## monoclinic RaMg3Pb2 (C2/m, monoclinic)
r²SCAN results
D(E_F): 0.25 per eV per atom

## tetragonal YAu4Al8Si (I4/mmm, tetragonal)
r²SCAN results
D(E_F): 0.25 per eV per atom

## monoclinic NaCuTeSe3 (P2_1/m, monoclinic)
r2SCAN+rVV10 results
D(E_F): 0.12 per eV per atom

## Y4Co4Ga (C2/m)
r²SCAN results
D(E_F): 0.60 per eV per atom

## Mg2Co2In (Immm)
r²SCAN results
D(E_F): 0.31 per eV per atom

## cubic Sc2ZnAl (Fm-3m, cubic)
r²SCAN results
D(E_F): 0.60 per eV per atom

## hexagonal TaAlB4 (P6/mmm, hexagonal)
r²SCAN results
D(E_F): 0.12 per eV per atom

## orthorhombic TiPt4Al3 (Pmma, orthorhombic)
r²SCAN results
D(E_F): 0.42 per eV per atom

## monoclinic Y3In2Te6 (C2/m, monoclinic)
r2SCAN+rVV10 results
D(E_F): 0.37 per eV per atom

## tetragonal Ca2Pt3CuAs4 (P-4m2, tetragonal)
r²SCAN results
D(E_F): 0.25 per eV per atom

## hexagonal Hf3Rh2Zn3 (P-62m, hexagonal)
r²SCAN results
D(E_F): 0.53 per eV per atom

## rhombohedral Ba2PdPtGa6 (R-3m, rhombohedral)
r²SCAN results
D(E_F): 0.22 per eV per atom

## Hf6NiIr5 (Immm)
r²SCAN results
D(E_F): 0.57 per eV per atom

## orthorhombic Zr3PdO (Cmcm, orthorhombic)
r²SCAN results
D(E_F): 0.52 per eV per atom

## monoclinic Ni2Pt6Al (C2/m, monoclinic)
r²SCAN results
D(E_F): 0.61 per eV per atom

## LaMgCu2 (R-3m)
r²SCAN results
D(E_F): 0.70 per eV per atom

## orthorhombic Zr2RhZn (Amm2, orthorhombic)
r²SCAN results
D(E_F): 0.70 per eV per atom

## tetragonal Fr2In3 (I4/mmm, tetragonal)
r²SCAN results
D(E_F): 0.064 per eV per atom

## FeAl2 (Pnma)
r²SCAN results
D(E_F): 0.41 per eV per atom

## orthorhombic Ca5Pd6In (Immm, orthorhombic)
r²SCAN results
D(E_F): 0.36 per eV per atom

## orthorhombic BaAgAl2 (Cmcm, orthorhombic)
r²SCAN results
D(E_F): 0.47 per eV per atom

## tetragonal V4Ru5In (P4/mmm, tetragonal)
r²SCAN results
D(E_F): 0.85 per eV per atom

## trigonal SrNiCuSi (P-3m1, trigonal)
r²SCAN results
D(E_F): 0.38 per eV per atom

## monoclinic Ni2Cu5Zn2 (Cm, monoclinic)
r²SCAN results
D(E_F): 0.37 per eV per atom

## orthorhombic LaCu5Ag (Pnma, orthorhombic)
r²SCAN results
D(E_F): 0.44 per eV per atom

## trigonal MgCu8Sn3 (P3m1, trigonal)
r²SCAN results
D(E_F): 0.27 per eV per atom

## tetragonal LaPdAuIn2 (P4/nmm, tetragonal)
r²SCAN results
D(E_F): 0.59 per eV per atom

## triclinic Fe3Cr12S20 (P-1, triclinic)
r²SCAN results
D(E_F): 0.21 per eV per atom

## hexagonal Hf6Sn2B (P-62m, hexagonal)
r²SCAN results
D(E_F): 0.41 per eV per atom

## rhombohedral Ba6PtAu2In (R3, rhombohedral)
r²SCAN results
D(E_F): 0.73 per eV per atom

## tetragonal Hf5TaRh4 (P4/mmm, tetragonal)
r²SCAN results
D(E_F): 0.66 per eV per atom

## monoclinic Sc6AsP2Se3 (C2/m, monoclinic)
r²SCAN results
D(E_F): 0.38 per eV per atom